crystal; symmetry; theory; net moment [μB/formula unit]
LiRh6In5; Immm; r2SCAN; 0.00
Cs2CuSbSe4; Fddd; r²SCAN+rVV10; 0.00